Computed values

As measured, NaNbO3 (lueshite, Pbcm) has a density of 4.44 g/cm³. When sodium niobate (NaNbO3) [#160] is calculated with r2SCAN+rVV10, the density is 4.40 g/cm³ and the cohesive energy is 6.04 eV/atom.
As measured, NaMgF3 (Pnma) has a density of 3.058 g/cm³ (neighborite, perovskite type, Pcmn, X-ray density). We ran r2SCAN on sodium magnesium fluoride (NaMgF3) [#62] and found that its density is 3.12 g/cm³, its energy above competing phases is -24 meV/atom and its cohesive energy is 4.60 eV/atom.
When Mn3Pd3P2 (manganese palladium phosphide) [#189] is calculated with r2SCAN, the density is 7.68 g/cm³, the energy above competing phases is 72 meV/atom, the cohesive energy is 4.08 eV/atom and the states at Fermi level is 0.43 per eV per atom.
When ZrTa5B4 (zirconium tantalum boride) [#38] is calculated with PBE, the density is 13.22 g/cm³, the energy above competing phases is 38 meV/atom, the cohesive energy is 7.82 eV/atom and the states at Fermi level is 0.36 per eV per atom.
When SrMg2FeH8 [P-3m1] is calculated with r2SCAN, the density is 2.94 g/cm³, the energy above competing phases is -25 meV/atom and the cohesive energy is 2.82 eV/atom.
When TaRhAl2 intermetallic [#123] is calculated with PBEsol, the density is 9.367 g/cm³, the mean distance to the nearest neighbour is 2.750 Å, the lattice constant a is 3.962 Å, the lattice constant c is 3.816 Å and the mean distance from the Ta site to its 12 nearest neighbours is 2.767 Å.
We ran r2SCAN on AgCd4P3 [I-4m2] and found that its density is 5.99 g/cm³, its energy above competing phases is 122 meV/atom, its cohesive energy is 2.19 eV/atom and its states at Fermi level is 0.00 per eV per atom.
We ran r2SCAN+rVV10 on KCuS (potassium copper sulfide) [#194] and found that its density is 3.54 g/cm³, its energy above competing phases is 14 meV/atom and its cohesive energy is 3.55 eV/atom.